Calculated properties

YThH4 (P4/mmm), spin-orbit: if heavy
functional: the bands' velocities (r2SCAN, with PBEsol's spin-orbit correction)
Drude plasma frequency calculated with r2SCAN: 3.80 eV